Calculated properties

[DFT (r2SCAN)] La3AlVS7 in P63: lanthanum electric field gradient (Vzz) = -10.6 ×10²¹ V/m², lanthanum electric field gradient (EFG) asymmetry parameter = 0.87, absolute value of the nuclear quadrupole coupling constant of lanthanum = 52.9 MHz, highest zero-field quadrupole resonance frequency of the La nuclei = 10.4 MHz, aluminum electric field gradient (Vzz) = -0.31 ×10²¹ V/m², aluminum electric field gradient (EFG) asymmetry parameter = 0.00
[AM05] CsTlRuF6 in F-43m: magnetic moment per atom = 0.22 μ_B/atom
[r2SCAN+rVV10] C6H16Cl2N2 in P21/c: mean phonon frequency ⟨ω⟩ for C atoms = 851 cm^-1, mean phonon frequency ⟨ω⟩ for H atoms = 1718 cm^-1, mean phonon frequency ⟨ω⟩ for N atoms = 716 cm^-1, mean phonon frequency ⟨ω⟩ for Cl atoms = 120 cm^-1
[DFT (r2SCAN)] Sr2Pt4ZnAl3 in P-4m2: ε1 at 633 nm = -11, imaginary part of the dielectric function at 633 nm = 16
[DFT (r2SCAN)] GaAl2N3 in Cm, (111) surface, ending in Al3N3 over Ga2AlN3, from the bulk band edges: surface EA = 2.21 eV
[DFT (r2SCAN)] Fe7Co in Im-3m, Vac_{Fe}⁰ center, site 6b at 0 0.5 0.5, Fe-rich: energy of formation with atoms fixed at their unrelaxed positions = 2.43 eV, net magnetic moment change Δμ = -1.4 Bohr magnetons
[DFT (PBEsol)] Ba2Au3Pb in Pmm2 (remark: without LO-TO splitting): top zone-centre optical mode = 127 cm^-1
[r2SCAN+rVV10 with HSE06 band edges] Ag2HgSnTe2S2 in C2, Sr_{Ag} center, in the growth that favours it most: E_f(q = +1, EF = E_VBM) = 0.77 eV, E_f(q = 0, EF = E_VBM) = 1.42 eV
[DFT (r2SCAN)] Li2Th(AsO4)2 in P21/c: 44 component of the elastic stiffness tensor in Voigt notation = 38.3 GPa, 55 component of the elastic stiffness tensor in Voigt notation = 31.6 GPa, 66 component of the elastic stiffness tensor in Voigt notation = 40.9 GPa, 15 component of the elastic stiffness tensor in Voigt notation = -17.1 GPa, 25 component of the elastic stiffness tensor in Voigt notation = 2.5 GPa, 35 component of the elastic stiffness tensor in Voigt notation = -11.9 GPa
[r2SCAN+U and HSE06] helvite (Be3Mn4Si3O12S): ν of the strongest IR band = 913 cm^-1, integrated IR intensity (strongest peak) = 4580 km/mol, total IR intensity = 15982 km/mol, maximum polar LO phonon wavenumber = 1025 cm^-1
[DFT (r2SCAN)] SrRh2B2N in I4/mmm: strontium electric field gradient (Vzz) = -2.25 ×10²¹ V/m², strontium electric field gradient (EFG) asymmetry parameter = 0.00, absolute value of the nuclear quadrupole coupling constant of strontium = 16.6 MHz, highest zero-field quadrupole resonance frequency of the Sr nuclei = 2.76 MHz, rhodium electric field gradient (Vzz) = 11.5 ×10²¹ V/m², rhodium electric field gradient (EFG) asymmetry parameter = 0.00
[r2SCAN+DMFT at 600 K] Cu2NiSiO5 in C2/c, double counting: following, bands: r2scan, kelvin: 600: spectral weight on magnetic ions normalised to the total at the poorer edge of the DMFT energy gap, assigned 0 if there is no gap or a broad band sets it = 1 %